| crystal | symmetry | case | method | surface energy per unit area [J/m2] |
|---|---|---|---|---|
| InLa2 | P6_3/mmc | (10-10) face | r2SCAN+rVV10 | 0.99 |